{"formula": "GaN/In0.1875Al0.4375Ga0.375N on GaN(0001)", "xc": "HSE06+SOC", "conduction-band edge of the second layer above that of the first layer [eV]": -0.026, "calculated band gap of the first layer [eV]": 3.223, "calculated band gap of the second layer [eV]": 3.272}
{"formula": "Rb2PbO3", "sg": "#62", "xc": "r2SCAN shifted to the HSE06 gap", "calculated absorption onset relative to the band gap [eV]": 0.06, "lowest photon energy with direct absorption coefficient α_dir ≥ 10 μm⁻¹ [eV]": 3.41, "α_direct at λ = 589 nm [per μm]": 0.00, "ideal solar cell efficiency for a 0.5 μm thick absorber with direct absorption only [%]": 6.8}
{"formula": "Y2Au4Ga5", "sg": "#69", "xc": "r2SCAN", "Vzz at the Y nucleus [×10²¹ V/m²]": 6.44, "EFG asymmetry (Y)": 0.17}
{"formula": "Sc4ZrGa5", "sg": "#123", "xc": "r2SCAN", "volumetric mass density [g/cc]": 5.54}
{"formula": "AgCuAs2Se4", "sg": "#42", "xc": "r2SCAN+rVV10", "bare Drude plasma energy [eV]": 2.49, "minimum Drude plasma frequency over polarization directions [eV]": 1.20, "lowest plasmon frequency [eV]": 17.76, "plasmonic figure of merit −ε′/ε″ at 633 nm": 0.51, "solar energy absorption of an opaque layer [%]": 38, "fraction of daylight transmitted by a 10-nm-thick film [%]": 35}
{"formula": "MgRhCu2", "sg": "#216", "xc": "r2SCAN", "mean Bader atomic volume of magnesium [Å^3]": 5.0, "mean Bader atomic volume of rhodium [Å^3]": 20.5, "mean Bader atomic volume of copper [Å^3]": 13.7}
{"formula": "Sr2CoReO6", "sg": "#14", "xc": "r2SCAN+U", "elastic stiffness C46 [GPa]": -1.2}
{"formula": "K3InV2O8", "sg": "#164", "xc": "r2SCAN", "E(VB) − E(VB−1) [eV]": 0.00}
{"formula": "Fe2RhI8", "sg": "Cm", "xc": "r2SCAN+U+rVV10", "3d-projected electron count per Fe site in the occupied bands": 6.2, "occupied Fe 3d band center relative to the valence band maximum [eV]": -4.90, "4d-projected electron count per Rh site in the occupied bands": 8.1, "occupied Rh 4d band center relative to the valence band maximum [eV]": -2.22, "5p-projected electron count per I site in the occupied bands": 5.3, "occupied I 5p band center relative to the valence band maximum [eV]": -2.11}
{"formula": "ZrPN3", "sg": "#15", "case": "at 600 K", "xc": "r2SCAN", "force from third-order IFCs as % of that from second-order IFCs at classical thermal displacements": 17, "percentage of the inverse lifetime of heat-carrying phonons due to four-phonon collisions": 11, "coherences' conductivity κC as a percentage of total lattice thermal conductivity": 18}
{"formula": "α-SrSiO3", "sg": "C2/c", "xc": "r2SCANh", "magnetic moment [μ_B/atom]": 0.00}
{"formula": "MgGaVO4", "sg": "#91", "case": "at 300 K", "xc": "r2SCAN+U", "heat-carrier mean free path (median) [nm]": 160, "median group speed of heat-conducting phonon modes [km s⁻¹]": 4.3, "median relaxation time of heat-carrying phonons [ps]": 34}
{"formula": "SrRhGeN", "sg": "#129", "xc": "r2SCAN", "ρλ figure of merit along the worst transport axis [×10⁻¹⁶ Ω m²]": 124}
{"formula": "RbPbFeBr5", "sg": "#15", "xc": "r2SCAN+U+rVV10", "energy separation to the next valence band of the same spin [eV]": 0.05}
{"formula": "La2Ni2Ga", "sg": "#71", "case": "on the lattice of Y2Ni2Ga", "xc": "PBEsol", "N(E) within ~0.2 eV of EF [states/eV per atom]": 0.714}
{"formula": "BaNiF6(11-20) deposited on GaS(0001)", "xc": "r2SCAN+rVV10", "interface separation energy [J m⁻²]": 0.26, "shortest interfacial contact distance [Å]": 2.76, "interface dipole (ID) [eV]": 1.11}
{"formula": "wurtzite-derived Zn3WN4", "case": "substitutional O on the N site, site 2a at 0 0.83 0.15", "xc": "r2SCAN with HSE06 band edges", "charge-state transition level (+/0) referenced to the VBM [eV]": 3.10, "charge-state transition level (+/0) under the CBM [eV]": 0.74}
{"formula": "La6PdIn2", "sg": "P-62m", "xc": "r2SCAN", "saturation magnetization [T]": 0.049, "electron spin polarisation at εF [%]": 27}
{"formula": "KTlAg2Br6", "sg": "#146", "xc": "r2SCAN+rVV10", "in-plane electron effective mass m*ab [m₀]": 0.45, "electron effective mass me* along the c direction [m₀]": 0.82}
{"formula": "V3Rh", "sg": "#223", "xc": "r2SCAN", "average vibrational frequency of the vanadium atoms [cm⁻¹]": 233, "average vibrational frequency of the rhodium atoms [cm⁻¹]": 176}
{"formula": "NiWO4", "sg": "P2/c", "case": "Na substituting for W, 1 in 4", "xc": "PBEsol", "remark": "not the ground state", "ΔE_sub [eV]": 6.40}
{"formula": "Ca2MgZn3Sn4", "sg": "P-4m2", "xc": "r2SCAN", "reflectance at a wavelength of 450 nm [%]": 60, "reflectance at a wavelength of 550 nm [%]": 57, "reflectance at a wavelength of 633 nm [%]": 51, "reflectance at a wavelength of 650 nm [%]": 51}
{"formula": "Ba4RhSbO8", "sg": "#65", "xc": "r2SCAN+SOC", "remark": "The undoped crystal's own electrons and holes change the coefficient by 10 μV/K or more up to 10¹⁹ per cm³ at 600 K and up to 10²⁰ at 900 K, and the second set's often at heavier doping and lower temperature too. Those values, of which some even have their sign reversed, hang on the gap, and on giving electrons and holes the same relaxation time. r2SCAN usually makes a gap too narrow. HSE06 gives these bands a gap of 1.84 eV", "intrinsic Seebeck coefficient at 300 K [uV/K]": -563, "intrinsic Seebeck coefficient at 600 K [uV/K]": -372, "intrinsic Seebeck coefficient at 900 K [uV/K]": -295}
{"formula": "4H-SiC", "sg": "#186", "case": "substitutional As on the Si site paired with substitutional Cl on the C site", "xc": "HSE06", "association energy (EF = Ev + Eg/2, energy released on pairing) [eV]": 0.01, "association energy (n-type limit, EF = Ec, energy released on pairing) [eV]": 1.42, "association energy (neutral defects, energy released on pairing) [eV]": 1.72}